DFT results

DFT-PBE gives NaLaZr2O6 (space group Fm-3m, cubic) (remark: doubtful) a volume of the conventional unit cell (40 atoms) of 567.2 Å³.

PET-OMat-S (machine-learned potential) predicts that TiNbRu4Al2 (space group P4/mmm) has a volume of the conventional unit cell (Z = 1) of 115.9 Å³.

DFT-PBEsol predicts that AgCu5 (space group P2/m, monoclinic) has a volume of the conventional unit cell (6 atoms) of 73.76 Å³.

DFT-PBEsol gives FeB-type hafnium monosilicide a volume of the conventional unit cell of 134.2 Å³ and a number of formula units Z of 4.

r²SCAN+D3(BJ) predicts that Ru2Ti2CN (space group Pm) has a volume of the conventional unit cell of 69.36 Å³ and a number of formula units Z of 1.

DFT-PBEsol gives SrAg2 (space group C2/c, monoclinic) a volume of the conventional unit cell (12 atoms) of 294.4 Å³.

DFT-PBEsol gives Y2Mn2Ga2C (space group C2/m, monoclinic) a volume of the conventional unit cell of 221.8 Å³ and a number of atoms in the cell of 14.

DFT-PBEsol predicts that MgGa5 (space group R32, rhombohedral) has a volume of the conventional unit cell (hexagonal axes) of 324.1 Å³ and a number of formula units Z of 3.

r²SCAN+rVV10 gives Fe2SBr2 (space group C2, monoclinic) a volume of the conventional unit cell of 493.2 Å³ and a number of atoms in the cell of 20.

HISS gives MgPdGa (space group P21/c) a volume of the conventional unit cell of 207.5 Å³ and a number of formula units Z of 4.

hybrid DFT (HSE06) gives VZnPt7 (space group Imm2, orthorhombic) a volume of the conventional unit cell of 264.7 Å³ and a number of atoms in the cell of 18.

BEEF-vdW gives TaNi6In (space group P4/mmm, tetragonal) a volume of the conventional unit cell (8 atoms) of 103.0 Å³.

DFT (r2SCAN) predicts that KNaTlAlF6 (space group F-43m, cubic) has a volume of the conventional unit cell (Z = 4) of 552.8 Å³ and a volume per atom of 13.82 Å³.

r²SCAN+rVV10 predicts that Ba6Sb2PN (space group P2_1/c, monoclinic) has a volume of the conventional unit cell of 751.0 Å³ and a number of atoms in the cell of 20.

DFT (r2SCAN) gives KOH (potassium hydroxide) (space group P2_1/c, monoclinic) a volume of the conventional unit cell (Z = 4) of 163.0 Å³.

DFT (LDA) gives La2Ni3P4 (space group P-4m2) a volume of the conventional unit cell of 142.9 Å³ and a number of formula units Z of 1.

PBE+D3(BJ) predicts that Re2SSe2Te (space group P-3m1, trigonal) has a volume of the conventional unit cell of 237.8 Å³, a number of formula units Z of 2 and a volume per atom of 19.81 Å³.

PET-OMat-S (machine-learned potential) gives SnGe3Se4 (space group Cm, monoclinic) a volume of the conventional unit cell of 401.2 Å³ and a number of formula units Z of 2.

r²SCAN+SOC predicts that LaAg3Si (space group I4mm, tetragonal) has a volume of the conventional unit cell of 212.3 Å³ and a number of formula units Z of 2.

PET-OMat-S (machine-learned potential) gives TiZn5 (space group P2/m, monoclinic) a volume of the conventional unit cell of 90.18 Å³ and a number of formula units Z of 1.

DFT (r2SCAN) gives Li3LaPt2 (space group P6/mmm, hexagonal) a volume of the conventional unit cell (Z = 1) of 108.6 Å³.

SevenNet-0 (machine-learned potential) gives Ti4CN (space group P2/c, monoclinic) a volume of the conventional unit cell of 156.2 Å³, a number of atoms in the cell of 12 and a volume per atom of 13.01 Å³.

MACE-MPA-0+D3(BJ) (machine-learned potential) gives Lu2BiPO6 (space group R3m) a volume of the conventional unit cell (hexagonal axes) of 493.9 Å³ and a number of formula units Z of 3.

DFT-PBEsol gives MoNi (space group Pmma) a volume of the conventional unit cell (Z = 2) of 50.79 Å³.

DFT-PBEsol gives In6Ga6P9SbAs2 (space group Pm, monoclinic) a volume of the conventional unit cell of 569.0 Å³ and a number of formula units Z of 1.

LAK predicts that K2PtS2 (space group Immm, orthorhombic) has a volume of the conventional unit cell of 245.0 Å³, a number of formula units Z of 2 and a volume per atom of 24.50 Å³.

DFT (r2SCAN) gives CsKBaMnBr6 (space group P3m1, trigonal) a volume of the conventional unit cell (Z = 1) of 409.3 Å³.

DFT (r2SCAN) predicts that La2GdAs2 (space group P-3m1) has a volume of the conventional unit cell of 160.6 Å³ and a number of formula units Z of 1.

AM05 predicts that TaV2C2 (space group R-3m, rhombohedral) has a volume of the conventional unit cell (hexagonal axes) of 162.9 Å³ and a number of formula units Z of 3.

DFT (r2SCAN) gives Zn2SiO4 (zinc silicate) (space group Pnma, orthorhombic) a volume of the conventional unit cell of 295.1 Å³ and a number of formula units Z of 4.

rigid-ion Morse (force field) gives GeSi2O6 (space group C2, monoclinic) a volume of the conventional unit cell (Z = 2) of 247.3 Å³.

MACE-MPA-0 (machine-learned potential) predicts that TaW2Mo5 (space group P4_2/mmc, tetragonal) has a volume of the conventional unit cell of 257.2 Å³ and a number of atoms in the cell of 16.